DFT results

Calculations on PdSO4 (Cc) with r2SCAN+rVV10 yield an effective mass of holes in the a direction of 8.7 m_e and a hole mass along the b-axis of 8.8 m_e.
Calculations on ThTi2O6 (C2/m) with r²SCAN yield a hole band mass in a direction inclined at 2° to [001] of 1.1 m_e, a hole mass along the b-axis of 1.2 m_e and an effective mass of holes at 2° to the bc-plane normal of 3.9 m_e.
Calculations on TiCuPS$_5$ (P$\bar{1}$) with r2SCAN+rVV10 yield an effective mass of holes in the a direction of 0.84 m_e and an effective mass of holes at 18° to the b-axis of 41 m_e.
With r2SCAN+rVV10, we obtain for the potassium silver titanium bromide KAgTiBr$_6$ (P$\bar{3}$1c) a basal-plane hole effective mass of 5.6 m_e and a hole effective mass along the c axis of 18 m_e.
Calculations on the barium indium arsenide Ba$_3$In$_2$As$_4$ (C2/m) with r2SCAN+rVV10 yield a hole mass along the b-axis of 0.18 m_e, a m* of holes at 9° from the a-axis of 0.59 m_e and a hole eff. mass (9° from ab-plane normal) of 3.7 m_e.
With r²SCAN, we obtain for Cs$_3$NaZn$_2$Sn$_2$ intermetallic (Pm) a hole band mass in a direction inclined at 7° to [001] of 1.3 m_e, a hole mass along the b-axis of 1.6 m_e and an effective mass of holes at 7° to the bc-plane normal of 2.6 m_e.
With r2SCAN+rVV10, we obtain for orthorhombic SiAs2 (Pbam) an effective mass of holes in the a direction of 0.25 m_e, a hole effective mass along the c axis of 0.85 m_e and a hole mass along the b-axis of 1.1 m_e.
Calculations on Hf7ZrO16 (P1) with r²SCAN yield a hole eff. mass (2° from ab-plane normal) of 1.2 m_e, an effective mass of holes at 44° to the b-axis of 2.6 m_e and a m* of holes at 44° from the a-axis of 6.9 m_e.
With r²SCAN, we obtain for Cs$_4$Zn$_2$PbSn intermetallic (Amm2) a hole mass along the b-axis of 0.81 m_e, an effective mass of holes in the a direction of 1.7 m_e and a hole effective mass along the c axis of 3.3 m_e.
Calculations on the cesium lutetium copper sulfide CsLu$_2$CuS$_4$ (Cmcm) with r²SCAN yield an effective mass of holes in the a direction of 0.82 m_e, a hole effective mass along the c axis of 2.3 m_e and a hole mass along the b-axis of 4.9 m_e.
With r2SCAN+U, we obtain for SrNi(SO4)2 (R-3) a basal-plane hole effective mass of 2.3 m_e.
Calculations on Sc3IrO6 (R-3) with r²SCAN yield a basal-plane hole effective mass of 3.5 m_e and a hole effective mass along the c axis of 4.8 m_e.
With r2SCAN+U, we obtain for the cesium lanthanum cobalt oxide CsLaCoO$_4$ (P2$_1$/m) an effective mass of holes at 11° to the bc-plane normal of 41 m_e and a hole mass along the b-axis of 43 m_e.
With r2SCAN+rVV10, we obtain for CrSI (Pmmn) a hole mass along the b-axis of 0.75 m_e, a hole effective mass along the c axis of 2.8 m_e and an effective mass of holes in the a direction of 3.5 m_e.
Calculations on the thallium tin vanadium fluoride TlSn$_2$VF$_8$ (P$\bar{1}$) with r2SCAN+U yield a hole effective mass m$_h$* at 30° to the [11$\bar{1}$] axis of 3.1 m_e, a hole effective mass m$_h$* at 26° to the [101] axis of 6.5 m_e and a hole effective mass m$_h$* at 8° to the [1$\bar{1}$$\bar{1}$] axis of 16 m_e.
With r²SCAN, we obtain for the calcium zirconium sulfide Ca$_2$ZrS$_4$ (Pbam) a hole effective mass along the c axis of 0.87 m_e, a hole mass along the b-axis of 0.87 m_e and an effective mass of holes in the a direction of 1.8 m_e.
Calculations on the rubidium lithium mercury selenide RbLiHgSe$_2$ (I$\bar{4}$m2) with r2SCAN+rVV10 yield a basal-plane hole effective mass of 2.0 m_e and a hole effective mass along the c axis of 0.26 m_e.
Calculations on the potassium strontium beryllium fluoride K$_2$SrBe$_2$F$_8$ (R$\bar{3}$m) with r²SCAN yield a basal-plane hole effective mass of 17 m_e and a hole effective mass along the c axis of 14 m_e.
Calculations on Ba2(O2)F2 (C2/m) with r²SCAN yield a hole mass along the b-axis of 4.3 m_e and an effective mass of holes in the a direction of 7.9 m_e.
Calculations on BiCmBr$_6$ (C2) with r2SCAN+rVV10 yield an effective mass of holes at 9° to the bc-plane normal of 1.8 m_e, a hole band mass in a direction inclined at 9° to [001] of 2.8 m_e and a hole mass along the b-axis of 3.4 m_e.
Calculations on BaLaFeNbO6 (I-4) with r2SCAN+U yield a basal-plane hole effective mass of 4.8 m_e.
With r2SCAN+rVV10, we obtain for Fr3NaBr4 (Cmmm) a hole mass along the b-axis of 0.79 m_e, a hole effective mass along the c axis of 4.8 m_e and an effective mass of holes in the a direction of 5.1 m_e.
Calculations on the strontium iron plutonium nitride SrFePuN$_3$ (P2$_1$/m) with r²SCAN yield a hole mass along the b-axis of 4.9 m_e and a hole effective mass along the c axis of 11 m_e.
Calculations on C$_{14}$H$_{12}$Cl$_2$N$_2$ (P2$_1$/c) with r2SCAN+rVV10 yield a hole band mass in a direction inclined at 3° to [001] of 16 m_e and a hole mass along the b-axis of 19 m_e.